DFT results

We ran HSE on AgNaKF6 (C2) and found that its calculated minimum direct energy gap is 2.22 eV. We ran HSE on PaPbRbS4 (Imma) and found that its calculated minimum direct energy gap is 2.20 eV, its calculated band gap with SOC is 1.78 eV and its calculated min. direct gap (incl. SOC) is 1.97 eV. We ran HSE on MgSi2As2Br2 (R-3m) and found that its calculated minimum direct energy gap is 2.77 eV. We ran HSE on Tl2KAsCl6 (R-3) and found that its calculated minimum direct energy gap is 4.43 eV, its calculated band gap with SOC is 4.11 eV and its calculated min. direct gap (incl. SOC) is 4.33 eV. We ran HSE on ordered Mg0.5Zn0.5Se (P-4m2) and found that its calculated minimum direct energy gap is 2.94 eV, its calculated band gap with SOC is 2.80 eV and its calculated min. direct gap (incl. SOC) is 2.80 eV. When CrTlK2Cl6 (P2_1/c) is calculated with HSE, the calculated minimum direct energy gap is 3.40 eV and the calculated band gap with SOC is 3.35 eV. When SnBi2CaO6 (R3) is calculated with HSE, the calculated minimum direct energy gap is 4.41 eV, the calculated band gap with SOC is 3.89 eV, the density ρ is 7.42 g cm⁻³ and the energy above the lowest-energy combination of other phases is 45 meV/atom. We ran HSE on TiCaRbCl6 (C2/c) and found that its calculated minimum direct energy gap is 2.81 eV. When MgAg2SiS4 (I-42m) is calculated with HSE, the calculated minimum direct energy gap is 2.73 eV and the calculated band gap with SOC is 2.64 eV. We ran HSE on AlGaCoO4 (P4_122) and found that its calculated minimum direct energy gap is 4.04 eV. When NbRbBr6 (F-43m) is calculated with r2SCAN+rVV10, the calculated minimum direct energy gap is 1.55 eV. When Cm4Se7S (P1) is calculated with HSE, the calculated minimum direct energy gap is 1.57 eV and the calculated band gap with SOC is 0.53 eV. We ran HSE on BaSbO4B (Pnma) and found that its calculated minimum direct energy gap is 4.99 eV, its calculated band gap with SOC is 4.82 eV and its calculated min. direct gap (incl. SOC) is 4.97 eV. We ran r2SCAN+rVV10 on ZnSn2F6 (C2/m) and found that its calculated minimum direct energy gap is 3.82 eV and its calculated band gap with SOC is 3.77 eV. We ran HSE on CsInSb4 (C2) and found that its calculated minimum direct energy gap is 1.55 eV. We ran HSE on Ag2RuBr4F2 (C2/m) and found that its calculated minimum direct energy gap is 2.07 eV.